* B₇MnY₃ (Cmcm): r2SCAN mean Bader basin volume (Y) 13.7 Å³, mean Bader basin volume (Mn) 10.2 Å³, mean Bader basin volume (B) 10.7 Å³
* In₂MgP₂ (P6₃/mmc): PET-OMat-S (machine-learned potential) lowest optical phonon at the zone centre (negative if imaginary) 32.36 cm⁻¹
* GaPt₅Sc₆ (P2/m): r2SCAN nearest neighbours (Sc–Pt) 2.70 Å, nearest neighbours (Sc–Ga) 2.88 Å
* TiTaCrRh (P4mm): r2SCAN nearest neighbours (Ta–Cr) 2.62 Å, nearest neighbours (Ti–Cr) 2.62 Å, nearest neighbours (Ti–Rh) 2.70 Å